Computed values

formula; theory; elastic stiffness constant C11 [GPa]; elastic stiffness constant C12 [GPa]; elastic stiffness constant C13 [GPa]; elastic stiffness constant C22 [GPa]; elastic stiffness constant C23 [GPa]; elastic stiffness constant C33 [GPa]
monoclinic C₅Nb₆; r2SCAN; 452; 136; 143; 459; 154; 461